{"compound": "rhombohedral BaHf2SnO6", "space_group": "#160", "method": "r2SCAN with independent particles and HSE06's gap, at long wavelengths", "Δn(ω→0) in the IPA": 0.043, "long-wavelength refractive index (IPA)": 2.15}
{"compound": "AuIn2", "space_group": "Fm-3m", "system": "+3% biaxial strain in the (111) plane", "method": "PET-MAD-S 1.6 (machine-learned potential)", "lowest zone-centre optic mode frequency (negative when imaginary) [cm-1]": 98.78}